RPBE gives hexagonal Mn3Ge in P63/mmc a unit-cell volume of 100.6 Å³ and a number of formula units Z of 2.

DFT-PBEsol gives orthorhombic In4NAs3 in Pmm2, no. 25 a unit-cell volume (8 atoms) of 194.9 Å³.

DFT-PBEsol gives trigonal Au3Ag2 in P-3m1, no. 164 a unit-cell volume (Z = 1) of 95.60 Å³.

DFT-r2SCAN gives tetragonal BaCa5 in P4/mmm, no. 123 a unit-cell volume (6 atoms) of 279.7 Å³.

DFT (LDA) predicts that tetragonal Co2AgAl3 in P4/mmm, no. 123 has a unit-cell volume (6 atoms) of 74.50 Å³.

HSE06+D3(BJ) predicts that tetragonal SiGeO4 in I4_1/a, no. 88 has a unit-cell volume of 262.6 Å³, a number of formula units Z of 4 and a volume per atom of 10.94 Å³.

DFT-PBEsol predicts that KLu2Sc3Ir4Au2 in P4/mmm has a unit-cell volume of 225.5 Å³ and a number of atoms in the cell of 12.

DFT-r2SCAN predicts that monoclinic Sr3Ca7Pt4 in C2/m, no. 12 has a unit-cell volume of 843.4 Å³, a number of formula units Z of 2 and a volume per atom of 30.12 Å³.

r²SCAN+rVV10 predicts that tetragonal TlAgCdSe2 in I-4m2, no. 119 has a unit-cell volume of 253.6 Å³ and a number of atoms in the cell of 10.

r²SCAN+rVV10 gives rhombohedral In3As4Br9 in R3m, no. 160 a unit-cell volume (hexagonal axes) of 3145 Å³, a number of atoms in the cell of 96 and a volume per atom of 32.76 Å³.

DFT (LDA) predicts that CaLaBiTe in R3m has a unit-cell volume (hexagonal axes) of 390.2 Å³ and a number of formula units Z of 3.

DFT-r2SCAN predicts that Al in Fm-3m has a unit-cell volume of 63.48 Å³ and a number of atoms in the cell of 4.

DFT-PBEsol predicts that rhombohedral Ca4As2ClI in R-3m, no. 166 has a unit-cell volume (hexagonal axes, 24 atoms) of 665.3 Å³ and a volume per atom of 27.72 Å³.

r²SCAN+rVV10 predicts that monoclinic C8H10N8O4Zn2 in C2/c, no. 15 has a unit-cell volume (Z = 4) of 1571 Å³.

TM gives tetragonal NbMo2SiN2 in P4mm, no. 99 a unit-cell volume (Z = 1) of 72.84 Å³.

rev-vdW-DF2 gives tetragonal Rb2KI2 in P4/nmm, no. 129 a unit-cell volume (10 atoms) of 550.3 Å³.

SevenNet-0+D3(BJ) (machine-learned potential) gives rhombohedral Ba2SrZr2Nb2O12 in R-3m, no. 166 a unit-cell volume (hexagonal axes) of 839.9 Å³, a number of formula units Z of 3 and a volume per atom of 14.73 Å³.

PET-OMat-S (machine-learned potential) gives rock-salt PbTe in Fm-3m a unit-cell volume (Z = 4) of 283.9 Å³.

DFT-r2SCAN predicts that monoclinic CaCuAg in P2_1/c, no. 14 has a unit-cell volume of 246.2 Å³ and a number of formula units Z of 4.

MACE-MPA-0+D3(BJ) (machine-learned potential) predicts that orthorhombic HfZr2Pt4Bi4 in Aem2, no. 39 has a unit-cell volume of 1073 Å³, a number of atoms in the cell of 44 and a volume per atom of 24.39 Å³.

r²SCAN+D4 gives trigonal YGeTe in P-3m1, no. 164 a unit-cell volume of 174.0 Å³ and a number of atoms in the cell of 6.

DFT-r2SCAN predicts that tetragonal ZrSc5Ru2Pt4 in I4/mmm, no. 139 has a unit-cell volume (Z = 2) of 417.2 Å³.

MACE-MPA-0 (machine-learned potential) gives Ni2InSn2 in Pmmn a unit-cell volume (10 atoms) of 186.7 Å³ and a volume per atom of 18.67 Å³.

DFT-PBEsol predicts that orthorhombic Y3Pt4As4 in Immm, no. 71 has a unit-cell volume of 422.7 Å³, a number of formula units Z of 2 and a volume per atom of 19.21 Å³.